Computed values

Formula; Symmetry; System; Method; Magnetic ions' share of the states at the poorer edge of the gap by DMFT, taken as 0 if there is no gap or a wide band sets it [%]
CaVSi2O6; C2/c, monoclinic; double counting: following, bands: r2scan, kelvin: 600; r2SCAN+DMFT at 600 K; 42